Computed values

Calculations on a free-standing 2D crystal of HfSn₂S₆ (space group #12) (2 monolayers) with PET-OMAD-S+D3(BJ) (machine-learned potential) yield a cleavage energy E_cl of 0.54 J/m^2.
With PET-MAD-S 1.6+D3(BJ) (machine-learned potential), we obtain for a free-standing 2D crystal of ordered GaSe₀.₅S₀.₅ (space group #156) (2 monolayers) a cleavage energy E_cl of 0.31 J/m^2.